Computed values

| crystal | theory | remark | valence offset (film less substrate) [eV] | conduction offset (film less substrate) [eV] |
|---|---|---|---|---|
| R-3m RbSmSe2(10-14) on F-43m CdTe(110) | r2SCAN+rVV10 with HSE06 band edges | 4f levels left out | -0.21 | 1.01 |
| film of SbI3(0001) on cubic C(111) | r2SCAN+rVV10 with HSE06 band edges | - | 0.60 | -2.52 |
| film of CsAuCl3(001) on BaSb2O6(10-12) | r2SCAN+rVV10 with HSE06 band edges | - | 2.52 | -1.50 |
| film of TiO2(110) [P4_2/mnm] on GdInO3(10-10) | r2SCAN+rVV10 with HSE06 band edges | 4f levels left out | -0.12 | -0.28 |